First-principles data

1. W3Si2O13 (space group P31m, no. 157): r2SCAN+U cell volume V 516.2 Å³, number of formula units Z 2
2. GeSi6C (space group R3m, no. 160): HSEsol cell volume V (hexagonal axes) 426.6 Å³, number of atoms in the cell 24
3. La3Zn2Al (space group P4/mmm): r2SCAN+SOC cell volume V (Z = 1) 161.2 Å³, volume per atom 26.86 Å³
4. ZrIrAuZn (space group I-4m2, no. 119): DFT-LDA cell volume V (Z = 2) 126.3 Å³, volume per atom 15.79 Å³
5. SrMg2As2 (space group P-3m1, no. 164): r2SCAN meta-GGA cell volume V 125.2 Å³, number of atoms in the cell 5, volume per atom 25.03 Å³
6. ordered CdSe0.5Te0.5 (space group Pmn21, no. 31): PET-OMAD-S (machine-learned potential) cell volume V 248.3 Å³, number of atoms in the cell 8
7. NbRh5 (space group Cmmm, no. 65): HSE06 hybrid DFT cell volume V 168.4 Å³, number of atoms in the cell 12
8. AuI (space group P42/ncm): OFR2 cell volume V 256.1 Å³, number of atoms in the cell 8, volume per atom 32.01 Å³
9. Cu3TaTe2Se2 (space group F-43m, no. 216): HSE06 hybrid DFT cell volume V (64 atoms) 1642 Å³
10. Nd2NiRu (space group P21/m, no. 11): r2SCAN meta-GGA cell volume V 179.8 Å³, number of atoms in the cell 8, volume per atom 22.48 Å³
11. Co2AuAl4 (space group Imm2, no. 44): r2SCAN meta-GGA cell volume V 189.4 Å³, number of formula units Z 2
12. K4SnS4 (space group P-43m, no. 215): DFT (PBE) cell volume V 284.7 Å³, number of formula units Z 1
13. FeReF7 (space group P-1, no. 2): r2SCAN+U+rVV10 cell volume V (Z = 2) 241.6 Å³
14. Cu2Sb3 (space group R-3c, no. 167): SevenNet-0 (machine-learned potential) cell volume V (hexagonal axes, 30 atoms) 653.0 Å³
15. ZrSi3C4 (space group R3m): MACE-MPA-0 (machine-learned potential) cell volume V (hexagonal axes, Z = 3) 286.6 Å³
16. BaAuZn2 (space group Cmcm, no. 63): r2SCAN meta-GGA cell volume V 395.0 Å³, number of formula units Z 4, volume per atom 24.69 Å³
17. S (space group P3221): PBE+D3(BJ) (remark: doubtful) cell volume V 70.00 Å³, number of atoms in the cell 3, volume per atom 23.33 Å³
18. Nb4Hg (space group R-3m, no. 166): r2SCAN meta-GGA cell volume V (hexagonal axes, 15 atoms) 278.2 Å³
19. In2AlN3 (space group I-4m2, no. 119): DFT (PBEsol) cell volume V (Z = 2) 163.6 Å³
20. Be4Te3O (space group Amm2, no. 38): r2SCAN meta-GGA cell volume V 305.8 Å³, number of formula units Z 2, volume per atom 19.11 Å³
21. UCrGa2 (space group P21/m, no. 11): r2SCAN meta-GGA cell volume V 136.0 Å³, number of formula units Z 2
22. Au3AgSb (space group P2/m, no. 10): DFT-LDA cell volume V (Z = 2) 199.0 Å³
23. Mg2TlGa (space group F-43m, no. 216): DFT (PBE) cell volume V (Z = 4) 375.0 Å³
24. Al4PAs2Sb (space group Aem2): PET-MAD-S 1.6+D3(BJ) (machine-learned potential) cell volume V (32 atoms) 750.5 Å³
25. LaCo2Sn2B (space group P4/mmm): DFT (PBEsol) (remark: doubtful: it relaxed to a cell whose proportions differ from the given one's by over 8%) cell volume V (Z = 1) 101.0 Å³
26. In2CuSn3 (space group P63/mmc, no. 194): MACE-MPA-0 (machine-learned potential) cell volume V 315.6 Å³, number of atoms in the cell 12
27. Cs2K2CdAsP (space group R3m, no. 160): mBEEF cell volume V (hexagonal axes) 907.1 Å³, number of formula units Z 3, volume per atom 43.20 Å³
28. CsRb3Cr3VCl12 (space group R-3, no. 148): r2SCAN+rVV10 cell volume V (hexagonal axes, 60 atoms) 1474 Å³
29. LaSn2NbO6 (space group P4/mmm, no. 123): SevenNet-0 (machine-learned potential) cell volume V 163.6 Å³, number of atoms in the cell 10
30. CV2 (space group P-3m1, no. 164): AM05 cell volume V 31.65 Å³, number of atoms in the cell 3, volume per atom 10.55 Å³
31. Si5C4Ge (space group Cm): r2SCAN meta-GGA cell volume V 239.0 Å³, number of formula units Z 2
32. ScRhAu2 (space group I-4m2, no. 119): PET-OMat-S (machine-learned potential) cell volume V 136.6 Å³, number of atoms in the cell 8, volume per atom 17.07 Å³